Simulation summary

HSE06 run on IrCuZn6 (Pmm2) finished: cell volume V (Z = 1) = 111.2 Å³, volume per atom = 13.89 Å³
r2SCAN run on PtCu2Al (R3m, no. 160) finished: cell volume V (hexagonal axes, Z = 6) = 312.5 Å³
r2SCAN run on Li4PdH4 (R-3m) finished: cell volume V (hexagonal axes, Z = 3) = 274.1 Å³
HSE12s run on VMoPt12Pd2 (I4/mmm, no. 139) finished: cell volume V (32 atoms) = 473.4 Å³
PBEsol run on ordered In0.5Ga0.5Sb (P3m1, no. 156) finished: cell volume V (4 atoms) = 126.3 Å³
LDA run on MgTiIrGa (F-43m) finished: cell volume V = 229.2 Å³, number of atoms in the cell = 16
PBEsol run on TaNi2 (I4/mmm) finished: cell volume V = 76.60 Å³, number of atoms in the cell = 6
SevenNet-0 (machine-learned potential) run on ZrVRu2 (P4/mmm) finished: cell volume V (4 atoms) = 63.32 Å³
r²SCAN+rVV10 run on CuGe2Te4 (P-42m, no. 111) finished: cell volume V (Z = 1) = 205.7 Å³, volume per atom = 29.38 Å³
r2SCAN run on Zr2GaN (R-3m, no. 166) finished: cell volume V (hexagonal axes, 12 atoms) = 192.7 Å³
r2SCAN run on Li2AgAuO4 (P42/mnm) finished: cell volume V = 185.6 Å³, number of formula units Z = 2, volume per atom = 11.60 Å³
HISS run on CaFeRuGe2 (I-4m2) finished: cell volume V (10 atoms) = 174.1 Å³
r²SCAN+U+rVV10 run on MgGeTeO6 (P42nm, no. 102) finished: cell volume V (Z = 2) = 183.8 Å³, volume per atom = 10.21 Å³
r2SCAN run on Na2NiP2 (Cmcm, no. 63) finished: cell volume V = 384.6 Å³, number of atoms in the cell = 20
GFN1-xTB (tight binding) run on wurtzite GaN finished: cell volume V = 51.85 Å³, number of atoms in the cell = 4
PET-OMat-S (machine-learned potential) run on Cd2SbCl (P3m1, no. 156) finished: cell volume V = 139.7 Å³, number of formula units Z = 1
r2SCAN run on half-Heusler HfPtGe finished: cell volume V = 231.2 Å³, number of formula units Z = 4, volume per atom = 19.27 Å³
HSE12s run on Ta2NbAsN2 (Amm2, no. 38) finished: cell volume V (12 atoms) = 152.0 Å³
PBE+D3(BJ) run on W2Mo2SSe7 (P3m1, no. 156) finished: cell volume V = 233.7 Å³, number of atoms in the cell = 12
r2SCAN run on CsFeTiO4 (Cc, no. 9) finished: cell volume V = 532.0 Å³, number of atoms in the cell = 28
MACE-MPA-0 (machine-learned potential) run on ZrTi2N3 (Immm, no. 71) finished: cell volume V = 126.6 Å³, number of atoms in the cell = 12, volume per atom = 10.55 Å³
PET-OMat-S (machine-learned potential) run on MgHg3Se2Te2 (P3m1, no. 156) finished: cell volume V = 529.3 Å³, number of formula units Z = 2
Stillinger-Weber (force field) run on Cd6Se5S (P31m, no. 157) finished: cell volume V = 326.2 Å³, number of formula units Z = 1
r2SCAN run on AgZn6Al (P4/mmm, no. 123) finished: cell volume V = 118.6 Å³, number of formula units Z = 1, volume per atom = 14.83 Å³
r²SCAN+SOC run on TiAu2Al (P63/mmc, no. 194) finished: cell volume V = 137.0 Å³, number of atoms in the cell = 8
PBEsol run on Ge3N4 (I-43d, no. 220) finished: cell volume V (28 atoms) = 316.1 Å³, volume per atom = 11.29 Å³
AM05 run on chalcopyrite MgSiAs2 (I-42d) finished: cell volume V (Z = 4) = 375.6 Å³
OFR2 run on LaLuAl2O6 (P4/mmm, no. 123) finished: cell volume V = 102.4 Å³, number of atoms in the cell = 10, volume per atom = 10.24 Å³
WC run on Cu2ScGaO4 (P-3m1, no. 164) finished: cell volume V = 93.97 Å³, number of formula units Z = 1, volume per atom = 11.75 Å³
PBEsol, at 300 K with vibrations, on the crystal relaxed again in that run on CuAl2-type Zr2Ni finished: cell volume V = 214.4 Å³, number of atoms in the cell = 12, volume per atom = 17.87 Å³
GFN1-xTB (tight binding) run on ordered In0.2Ga0.8N (R3m, no. 160) finished: cell volume V (hexagonal axes) = 409.9 Å³, number of atoms in the cell = 30, volume per atom = 13.66 Å³
r2SCAN run on BaIrPtGa2 (P4/nmm) finished: cell volume V = 205.4 Å³, number of formula units Z = 2